Computed values

Task: estimate the r²SCAN result for orthorhombic IrZnIn [Pnma].
Answer: cell volume 199.8 Å³ and number of atoms in the cell 12

Q: What does r2SCAN+U give for 2H-BaMnO3 [P6_3/mmc]?
A: The cell volume (10 atoms) is 136.9 Å³ and the volume per atom is 13.69 Å³.

Task: estimate the r²SCAN result for hexagonal NiMo2N3 [P6_3/mmc].
Answer: cell volume (Z = 2) 116.2 Å³ and volume per atom 9.680 Å³

Q: What does r²SCAN give for monoclinic Ce3ScHf2P6 [C2/m]?
A: The cell volume (Z = 2) is 517.2 Å³ and the volume per atom is 21.55 Å³.